First-principles data

Compound	Symmetry	measured	Functional	Result
TbIrAl4Si2	P4/mmm	-	DFT (PBE)	volumetric mass density 5.97 g/cm3; electronic density of states at the Fermi level N(EF) 0.26 per eV per atom
GaPd2Y	Fm-3m	-	r2SCAN meta-GGA	volumetric mass density 8.66 g/cm3; cohesive energy 4.60 eV/atom; electronic density of states at the Fermi level N(EF) 0.478 per eV per atom
Li5Ni3O8	P2/c	-	r2SCAN meta-GGA	volumetric mass density 4.40 g/cm3; energy above the lowest-energy combination of other phases 9 meV/atom; cohesive energy 4.42 eV/atom
Ni4Co5Mg3B6	P2	-	r2SCAN meta-GGA	volumetric mass density 6.34 g/cm3; energy above the lowest-energy combination of other phases 4 meV/atom; cohesive energy 4.99 eV/atom; electronic density of states at the Fermi level N(EF) 0.55 per eV per atom
AuRhSc2Sb2	I-42d	-	DFT (PBE)	volumetric mass density 7.96 g/cm3; energy above the lowest-energy combination of other phases -111 meV/atom; cohesive energy 4.65 eV/atom
Re5CeB4	P2/m	-	r2SCAN meta-GGA	volumetric mass density 14.39 g/cm3; cohesive energy 6.86 eV/atom; electronic density of states at the Fermi level N(EF) 0.514 per eV per atom
Li7Si2O6(AsO4)	Pmn21	-	r2SCAN meta-GGA	volumetric mass density 2.79 g/cm3; energy above the lowest-energy combination of other phases 17 meV/atom; cohesive energy 5.04 eV/atom
ScZnCsSe3	Cmcm	-	r²SCAN+rVV10	volumetric mass density 4.83 g/cm3; cohesive energy 4.02 eV/atom
Tl2Si2Te5	C2/c	-	r²SCAN+rVV10	volumetric mass density 5.93 g/cm3; energy above the lowest-energy combination of other phases 39 meV/atom; cohesive energy 3.15 eV/atom
Cr2YNaO8	I-4m2	-	r2SCAN meta-GGA	volumetric mass density 3.62 g/cm3; energy above the lowest-energy combination of other phases -32 meV/atom; cohesive energy 5.31 eV/atom
W4Sr7O19	C2/c	-	r2SCAN meta-GGA	volumetric mass density 6.88 g/cm3; energy above the lowest-energy combination of other phases 3 meV/atom; cohesive energy 6.23 eV/atom
InKS2	R-3m	-	r2SCAN meta-GGA	volumetric mass density 3.77 g/cm3; energy above the lowest-energy combination of other phases 34 meV/atom; cohesive energy 3.42 eV/atom
MgPt	P4/mmm	-	r2SCAN meta-GGA	volumetric mass density 11.78 g/cm3; cohesive energy 4.58 eV/atom; electronic density of states at the Fermi level N(EF) 0.282 per eV per atom
CsPb3O6	C2/m	-	r2SCAN meta-GGA	volumetric mass density 6.37 g/cm3; energy above the lowest-energy combination of other phases 27 meV/atom; cohesive energy 3.71 eV/atom; electronic density of states at the Fermi level N(EF) 0.12 per eV per atom
RhEuSr3O6	R-3c	-	r2SCAN meta-GGA	volumetric mass density 6.42 g/cm3; energy above the lowest-energy combination of other phases -50 meV/atom; cohesive energy 5.38 eV/atom
U3Pt7	I4/mmm	-	r2SCAN meta-GGA	volumetric mass density 18.18 g/cm3; energy above the lowest-energy combination of other phases 8 meV/atom; cohesive energy 6.54 eV/atom; electronic density of states at the Fermi level N(EF) 0.75 per eV per atom
CrF2 (chromium(II) fluoride)	I4_1/a	CrF2 (monoclinic, P21/c): density 3.79 g/cm³	r²SCAN+U+rVV10	volumetric mass density 3.76 g/cm3; energy above the lowest-energy combination of other phases 64 meV/atom
BaAgTeBr	P4/nmm	-	r²SCAN+rVV10	volumetric mass density 6.23 g/cm3; energy above the lowest-energy combination of other phases 44 meV/atom; cohesive energy 3.83 eV/atom
Cu4FeS5	I-4	-	DFT (PBE)	volumetric mass density 4.42 g/cm3; energy above the lowest-energy combination of other phases 14 meV/atom; cohesive energy 3.71 eV/atom; electronic density of states at the Fermi level N(EF) 0.51 per eV per atom
NiCoFe2Se8	P2/m	-	r²SCAN+rVV10	volumetric mass density 7.00 g/cm3; energy above the lowest-energy combination of other phases 24 meV/atom; cohesive energy 3.77 eV/atom; electronic density of states at the Fermi level N(EF) 0.20 per eV per atom
NaMnCrO4	Imma	-	r²SCAN+U	volumetric mass density 4.22 g/cm3
P2IBrCl6	Cm	-	r²SCAN+D4	volumetric mass density 2.39 g/cm3; energy above the lowest-energy combination of other phases 78 meV/atom
NbAsP	Cm	-	DFT (PBEsol)	volumetric mass density 6.609 g/cm3; mean NN distance 2.510 angstrom; lattice parameter a 9.091 angstrom; b lattice parameter 3.300 angstrom; lattice parameter c 7.639 angstrom; lattice parameter β (conventional cell) 119.3 degrees
KB2P2	Pmc21	-	r2SCAN meta-GGA	volumetric mass density 2.00 g/cm3; energy above the lowest-energy combination of other phases 224 meV/atom; cohesive energy 4.27 eV/atom; electronic density of states at the Fermi level N(EF) 0.24 per eV per atom